Calculated properties

Crystal, Symmetry, Functional, Result
Ag2Sn3, P63/mmc, DFT-PBEsol, conventional cell volume (10 atoms) 238.3 Å³
ZrTi2S3Se3, P3m1, rVV10, conventional cell volume 199.0 Å³; number of formula units Z 1; volume per atom 22.11 Å³
Sc2Ga2AlN5, I-4m2, DFT-PBEsol, conventional cell volume 245.8 Å³; number of atoms in the cell 20; volume per atom 12.29 Å³
RbPt3Hg4Bi, P6/mmm, DFT-r2SCAN, conventional cell volume 213.5 Å³; number of formula units Z 1
Sc8As2SeS5, Immm, DFT-PBEsol, conventional cell volume 581.3 Å³; number of atoms in the cell 32; volume per atom 18.17 Å³
NiMn2Se4, Fd-3m, DFT-r2SCAN, conventional cell volume 1122 Å³; number of formula units Z 8
CaPdF6, R-3, DFT-r2SCAN, conventional cell volume (hexagonal axes) 340.1 Å³; number of formula units Z 3
lanthanum zinc titanate, R-3, r2SCAN+D3(BJ)-ATM, "conventional cell volume (hexagonal axes, 30 atoms) 365.8 Å³; volume per atom 12.19 Å³"
Cs2TlVSe4, I-42m, DFT-PBEsol, conventional cell volume (16 atoms) 543.6 Å³
NiZn2V6O18, P-1, PBE+U, conventional cell volume 315.9 Å³; number of atoms in the cell 27; volume per atom 11.70 Å³
SbIn3Te6, P21/m, SevenNet-l3i5+D3(BJ) (machine-learned potential), conventional cell volume 637.9 Å³; number of atoms in the cell 20
Ti5TaAu2, P-4m2, DFT-PBEsol, conventional cell volume 129.7 Å³; number of formula units Z 1; volume per atom 16.22 Å³